Simulation summary

| formula | symmetry | system | functional | remark | result |
|---|---|---|---|---|---|
| (100)-oriented orthorhombic Sc₆Fe₂Hg surface | Immm, No. 71 | - | r2SCAN | - | work function 2.90 eV |
| (110)-oriented cubic Ti₂MoCu surface | Fm3̄m, No. 225 | 8.7 Å thin film | LDA | doubtful: it includes the strain energy of another functional's geometry | surface energy 2.38 J/m2 |
| cubic Fr₂LuInI₆ | Fm3̄m, No. 225 | - | r2SCAN+rVV10 | - | energy above hull 43 meV/atom; density 5.21 g/cm³; formation energy with spin-orbit coupling -1.393 eV/atom |
| srebrodolskite (dicalcium ferrite) | - | - | AM05 | - | calculated least direct gap 0.16 eV |
| trigonal La₃C₂ | P3̄m1, No. 164 | - | r2SCAN+rVV10 | metallic, and in good metals electrons carry most of the heat | electronic thermal conductivity by Wiedemann Franz at 300 K (PBEsol) 5.6 W/(m K); bulk over shear modulus 2.56; longitudinal sound speed 3.22 km/s; transverse sound speed 1.63 km/s; mean sound speed 1.83 km/s; Debye temperature 185 K; minimum lattice thermal conductivity 0.42 W/(m K) |
| a-(SiO₂)₀.₇₀₁(Al₂O₃)₀.₂₀₁(P₂O₅)₀.₀₉₇ | - | - | r2SCAN+rVV10 | a learned potential made the glass | density 2.34 g/cm³ |
| orthorhombic Sc₃FeC₄ | Immm, No. 71 | - | r2SCAN | - | absorption of a small sphere in water (400 to 700 nm) 15 μm²/μm³; absorption of a small sphere in water (700 to 1350 nm) 5.6 μm²/μm³ |
| tetragonal Ni₉Ge₂As | P4/mmm, No. 123 | - | r2SCAN | - | states at the Fermi level per eV per atom of its element (Ni 3d) 0.41; states at the Fermi level per eV per atom of its element (Ge 4s) 0.005; states at the Fermi level per eV per atom of its element (Ge 4p) 0.14; states at the Fermi level per eV per atom of its element (As 4s) 0.013; states at the Fermi level per eV per atom of its element (As 4p) 0.33 |
| trigonal LaInIrO₆ | P3̄1c, No. 163 | - | r2SCAN | - | electron mass (in the ab plane) 1.7 m_e; electron mass (along c) 13 m_e |
| monoclinic EuHfF₇ | P2₁, No. 4 | - | r2SCAN | - | formation energy -4.02 eV/atom |
| cubic Sc₃Cu | Pm3̄m, No. 221 | - | LDA | - | mean Fermi velocity 1.288 10⁵ m/s |
| tetragonal Fe₇Ir | P4/mmm, No. 123 | - | r2SCAN | - | volume 12.2 Å³/atom |